Calculated properties

PET-OMAD-S+D3(BJ) (machine-learned potential) gives CdHgZn2Te4 (P3m1) a unit cell volume of 239.9 Å³, a number of formula units Z of 1 and a volume per atom of 29.99 Å³. HSE06 hybrid DFT gives SnAg4In3 (No. 187) a unit cell volume (Z = 1) of 173.6 Å³. DFT (PBEsol) predicts that Te3MoO12 (No. 25) has a unit cell volume (16 atoms) of 219.4 Å³. r2SCAN meta-GGA gives CdZnBe2Te4 (I-4) a unit cell volume of 428.6 Å³ and a number of formula units Z of 2. r2SCAN meta-GGA gives NiGeO3 (No. 155) a unit cell volume (hexagonal axes, Z = 6) of 285.0 Å³. r2SCAN+rVV10 gives Sb2B3N3Te2Br2 (No. 150) a unit cell volume (Z = 1) of 266.4 Å³. HSE06 hybrid DFT predicts that Pb2Zn2S3Te (No. 160) has a unit cell volume (hexagonal axes) of 679.0 Å³ and a number of formula units Z of 3. r2SCAN+rVV10 predicts that Hg2Tl7 (No. 12) has a unit cell volume of 511.2 Å³, a number of atoms in the cell of 18 and a volume per atom of 28.40 Å³.